Q: What does DFT-r2SCAN give for EuCuScS$_{3}$ [#63]?
A: The electric field gradient V$_{zz}$ at Eu is 3.72 ×10²¹ V/m², the Eu-site field-gradient asymmetry parameter is 0.69, the size of the Eu NMR quadrupolar coupling C$_{Q}$ is 81.2 MHz, the frequency of the uppermost Eu NQR line is 22.6 MHz, the electric field gradient V$_{zz}$ at Cu is 0.93 ×10²¹ V/m² and the Cu-site field-gradient asymmetry parameter is 0.65.

Task: estimate the DFT-r2SCAN result for LaYCo$_{10}$ [#47].
Answer: electric field gradient V$_{zz}$ at La 12.1 ×10²¹ V/m², La-site field-gradient asymmetry parameter 0.48, size of the La NMR quadrupolar coupling C$_{Q}$ 60.5 MHz, frequency of the uppermost La NQR line 12.7 MHz, electric field gradient V$_{zz}$ at Y 8.11 ×10²¹ V/m² and Y-site field-gradient asymmetry parameter 0.37

Q: What does r²SCAN+rVV10 give for Ba$_{3}$Ce$_{2}$ThAs$_{6}$ [#12]?
A: The electric field gradient V$_{zz}$ at Th is 9.60 ×10²¹ V/m², the Th-site field-gradient asymmetry parameter is 0.01, the size of the Th NMR quadrupolar coupling C$_{Q}$ is 722 MHz and the frequency of the uppermost Th NQR line is 216 MHz.

Task: estimate the DFT-r2SCAN result for LaIrAl$_{4}$ [#63].
Answer: electric field gradient V$_{zz}$ at La 9.92 ×10²¹ V/m², La-site field-gradient asymmetry parameter 0.35, size of the La NMR quadrupolar coupling C$_{Q}$ 49.4 MHz and frequency of the uppermost La NQR line 10.5 MHz

Q: What does r²SCAN+U+rVV10 give for KTlFeBr$_{5}$ [#15]?
A: The electric field gradient V$_{zz}$ at Fe is 2.70 ×10²¹ V/m² and the Fe-site field-gradient asymmetry parameter is 0.53.

Task: estimate the r²SCAN+rVV10 result for K$_{2}$GeBr$_{4}$ [#43].
Answer: electric field gradient V$_{zz}$ at K 1.12 ×10²¹ V/m², K-site field-gradient asymmetry parameter 0.73, size of the K NMR quadrupolar coupling C$_{Q}$ 1.63 MHz, frequency of the uppermost K NQR line 0.887 MHz, electric field gradient V$_{zz}$ at Ge 8.17 ×10²¹ V/m² and Ge-site field-gradient asymmetry parameter 0.64

Task: estimate the r²SCAN+U result for CaFe(SO4)2 [C2/m].
Answer: electric field gradient V$_{zz}$ at Ca -3.62 ×10²¹ V/m², Ca-site field-gradient asymmetry parameter 0.04, size of the Ca NMR quadrupolar coupling C$_{Q}$ 3.57 MHz, frequency of the uppermost Ca NQR line 0.765 MHz, electric field gradient V$_{zz}$ at Fe 20.7 ×10²¹ V/m² and Fe-site field-gradient asymmetry parameter 0.45

Q: What does r²SCAN+U give for BaBiPuO$_{6}$ [#163]?
A: The electric field gradient V$_{zz}$ at Ba is -0.84 ×10²¹ V/m², the Ba-site field-gradient asymmetry parameter is 0.00, the size of the Ba NMR quadrupolar coupling C$_{Q}$ is 4.77 MHz, the frequency of the uppermost Ba NQR line is 2.39 MHz, the electric field gradient V$_{zz}$ at Bi is 0.75 ×10²¹ V/m² and the Bi-site field-gradient asymmetry parameter is 0.01.